Calculated properties

fcc Al(100) contact to tetragonal BaTiO$_3$(100) by r2SCAN+rVV10 with HSE06 band edges (remark: this method failed a lab check: a barrier's change between two metals on one substrate) -> n-SBH 0.170 eV, p-SBH 3.11 eV
tetragonal Fe$_2$B(211) contact to orthorhombic AlInN$_2$(010) [wurtzite (10-10)] by r2SCAN+rVV10 with HSE06 band edges (remark: this method failed a lab check: a barrier's change between two metals on one substrate) -> n-SBH 0.57 eV, p-SBH 1.95 eV